Computed values

Formula & Space group & Method & Result \\
\hline
TiCuZn & P6_3/mmc & GGA-PBEsol & cell volume (6 atoms) 81.98 Å³ \\
Y5Si2O12 & C2/m & MACE-MPA-0 (machine-learned potential) & cell volume (Z = 2) 481.8 Å³ \\
BaBiSb & C2/c & HSE & cell volume (Z = 4) 414.4 Å³; volume per atom 34.53 Å³ \\
CaAg6Ga2 & P4/mmm & GGA-PBEsol & cell volume (Z = 1) 164.7 Å³ \\